First-principles data

r2SCAN+D3(BJ) gives an atomically thin sheet of Sn3S4Se2 [C2/m, monoclinic] (1L) a cleavage energy Ecl of 0.28 J/m2. WC gives selenium-site tellurium in Sc2Se [P-3m1, trigonal] (substituted fraction x = 1/9) a near-Fermi-level density of states (DOS, window half-width ≈ 0.4 eV) of 1.168 states/eV per atom. r²SCAN predicts that Hg3KRb4F12 [Im-3m, cubic] has a ΔHf of -2.25 eV/atom. r2SCAN+rVV10 predicts that C7H10Al3FNO12P3 [P-1] has a ΔHf of -1.54 eV/atom. r²SCAN predicts that Ca5Co2N6 [C2/c] has a largest local spin moment inside an integration sphere of 2.19 Bohr magnetons and an E(best non-AM order) − E(best AM order) of -170 meV per magnetic atom. r2SCAN+rVV10 predicts that Bi2K2RbCs3 [P3m1, trigonal] (remark: may be too low, without LO-TO splitting) has a phonon cutoff frequency of 114 cm^-1. r²SCAN gives ZrNb3P6O24 [R3, rhombohedral] (remark: has imaginary modes; may be too low, without LO-TO splitting) a phonon cutoff frequency of 1252 cm^-1. r2SCAN with spin–orbit coupling predicts that rock-salt stannous sulfide [Fm-3m, cubic] (remark: The undoped crystal's own electrons and holes change the coefficient by 10 μV/K or more up to 10¹⁹ per cm³ at 300 K, up to 10²⁰ at 600 K and up to 10²⁰ at 900 K, and the second set's often at heavier doping and lower temperature too. Those values, of which some even have their sign reversed, hang on the gap, and on giving electrons and holes the same relaxation time. r2SCAN usually makes a gap too narrow. HSE06 gives these bands a gap of 0.15 eV) has an intrinsic carrier conc. (T = 300 K) of 1.5e+18 cm⁻³, an intrinsic carrier conc. (T = 600 K) of 1.5e+19 cm⁻³ and an intrinsic carrier conc. (T = 900 K) of 4.2e+19 cm⁻³. r²SCAN predicts that ZnNi15Fe4 [P4/mmm, tetragonal] has a B0 of 207 GPa. r²SCAN gives CoMoNb2 [P4/mmm, tetragonal] a lightness (L*) of 84, an a* of 0.00, a CIELAB b* of 3 and a colour coordinate C* (CIELAB) of 3. r2SCAN+rVV10 gives P42/mnm MgF2(100) on Fd-3m C(110) an interface separation energy of 0.234 J/m2 and a shortest nearest-neighbour distance across the interface of 2.80 Å. r2SCAN+rVV10 predicts that NbK6P4 [P63mc, hexagonal] has a calculated Eg of 0.00 eV. r²SCAN gives Cr3Co2KS8 [C2/m, monoclinic] an n-type DOS effective mass of 5.0 m_0, a conduction band effective density of states Nc at 300 K of 2.8e+20 cm⁻³, an energy separation to the next conduction band of the same spin of 0.03 eV, an effective hole mass of 3.8 m_0, a valence-band density-of-states effective mass of 5.9 m_0 and an effective density of states in the valence band at 300 K of 3.6e+20 cm⁻³. r2SCAN+U gives CrMgTl2F6 [I4/mmm, tetragonal] a magnetic moment at the Cr site of 3.15 Bohr magnetons. r²SCAN predicts that PaRb2O4 [I4/mmm, tetragonal] has a lightness (L*) of 46, an a* of -12, a CIELAB b* of 5 and a colour coordinate C* (CIELAB) of 13. r²SCAN predicts that NbTi2C [R-3m, rhombohedral] has a Nb quadrupolar coupling magnitude of 15.4 MHz, a highest-frequency Nb NQR line of 2.57 MHz, an electric field gradient (EFG) Vzz at carbon nuclei of 0.11 ×10²¹ V/m² and an asymmetry parameter of the electric field gradient at C of 0.00. r²SCAN gives Os2NaF11 [I4/mcm, tetragonal] an Os-site μ_spin magnitude (incl. SOC) of 1.25 Bohr magnetons. r2SCAN with HSE06 band edges gives Mg vacancy in CaMgSe2 [R-3m] (in the growth that favours it most) a formation energy with the Fermi level at midgap of 0.01 eV. r2SCAN with spin–orbit coupling predicts that electrons as charge carriers in TaCu3Se2S2 [Cmm2, orthorhombic] has a maximum PF/τ at 300 K of 16 ×10¹⁰ W/(m K² s), a maximum PF/τ at 600 K of 30 ×10¹⁰ W/(m K² s) and a maximum PF/τ at 900 K of 36 ×10¹⁰ W/(m K² s). r²SCAN gives the (11-20) surface of wurtzite ZnSe [P63mc] (ending in ZnSe over ZnSe) a surface energy σ of 0.37 J/m2. In experiments on ZnSe (F-43m), the surface energy is 0.6 J/m² ((110) face, fracture energy, fracture experiments). HSE06 gives copper-site titanium in CdCu2GeTe4 [I-42m, tetragonal] (substituted fraction x = 1/8) (remark: doubtful: the run may have ended in a false, metastable or unconverged electronic or spin state) a substitutional energy of 0.03 eV. r²SCAN predicts that Ag2In8Sn3 [C2/m] has a g(EF) of 0.37 per eV per atom. HSE06 gives NpLaTl2Se4 [P2/m, monoclinic] a calculated minimum vertical gap between the valence and conduction bands of 2.01 eV. Boltzmann equation in r2SCAN+rVV10 predicts that Si2Se [Cmcm, orthorhombic] (remark: without scattering by electrons) has a maximum-to-minimum directional phonon thermal conductivity ratio at 300 K from vdW-corrected r²SCAN of 15.2, a lowest directional κL at 300 K (r2SCAN, phonon BTE) of 2.04 W/mK and a directionally averaged lattice thermal conductivity κL at 300 K from the r2SCAN phonon BTE of 20.03 W/mK.